Calculated properties

TeS2 (space group C2)
functional: r2SCAN + SOC
intrinsic S at T = 600 K (DOS scattering model): 159 μV/K
intrinsic S at T = 900 K (DOS scattering model): 169 μV/K

junction between SrSnO3 and KNb0.75Ta0.25O3 grown on NdScO3(001)
functional: a dielectric-dependent hybrid + SOC
VBO (SrSnO3 relative to KNb0.75Ta0.25O3): -0.651 eV
theoretical band gap Eg of SrSnO3: 4.411 eV
theoretical band gap Eg of KNb0.75Ta0.25O3: 2.973 eV

YWC2 (space group Pnma)
functional: r2SCAN + SOC
remark: The undoped crystal's own electrons and holes change the coefficient by 10 μV/K or more up to 10²¹ per cm³ at 300 K, up to 10²¹ at 600 K and up to 10²¹ at 900 K, and the second set's often at heavier doping and lower temperature too. Those values, of which some even have their sign reversed, hang on the overlap, and on giving electrons and holes the same relaxation time. r2SCAN can close a real gap. HSE06 gives these bands no gap
intrinsic carrier density at room temperature: 1.9e+21 cm^-3
intrinsic carrier density at 600 K: 2.1e+21 cm^-3
intrinsic carrier density at 900 K: 2.3e+21 cm^-3

monoclinic Cl2Cs2F4Ti (space group C2/m)
functional: HSE06 hybrid DFT
theoretical energy gap: 5.04 eV

tetragonal AsBaPt2 (space group I-42d), under uniaxial strain of -3% in the [110] direction
functional: optB88-vdW
volume: 27.9 Å³ per atom

rhombohedral AgCuF6 (space group R-3), (11-20)-plane biaxial strain: +2.4%
functional: r2SCAN meta-GGA
frequency of the lowest Γ-point optical mode (negative values denote imaginary frequencies): 116.0 cm⁻¹

tetragonal As2CaV2 (space group I4/mmm)
functional: r2SCAN meta-GGA
abs(CQ) for V: 2.83 MHz
highest V NQR frequency: 0.607 MHz
As-site Vzz: 3.40 ×10²¹ V/m²
ηQ(As): 0.00
abs(CQ) for As: 25.6 MHz
highest As NQR frequency: 12.8 MHz

Nb2Si (space group Pnma)
functional: r2SCAN meta-GGA
total magnetic moment per atom: 0.00 μB per atom

rhombohedral ClCuPSm (space group R-3m)
functional: r2SCAN+rVV10
remark: 4f levels left out
energy above the convex hull: 23 meV per atom
density: 5.49 g/cm³

monoclinic AgBO2 (space group C2/c), (100)-oriented surface, 8.7 Å slab
functional: DFT (PBEsol)
surface energy: 0.73 J/m²

hexagonal Al5B3Zr4 (space group P-6m2)
functional: HSE06 hybrid DFT
N(E) within ~0.4 eV of EF: 0.121 states/eV per atom
max. Γ phonon freq. (computed cell): 627.0 cm⁻¹

monoclinic Ca2O6RuTa (space group C2/m)
functional: DFT (PBEsol)
volume: 11.7 Å³ per atom

tetragonal YSi2(001) deposited on cubic GaN(100)
functional: r2SCAN+rVV10
remark: this method failed a lab check: work of separation
work of separation (WoS): 3.53 J/m²

orthorhombic InMnSr2Te5 (space group Cmc21)
functional: r2SCAN+rVV10
shortest In–Te distance: 2.73 Å
shortest Mn–Te distance: 2.77 Å
shortest Sr–Te distance: 3.23 Å

tetragonal HgKPS4 (space group I-4)
functional: r2SCAN meta-GGA
electron band mass: 0.77 mₑ

tetragonal InMn (space group P4/mmm)
functional: HSE06 hybrid DFT
total magnetic moment per atom: 2.18 μB per atom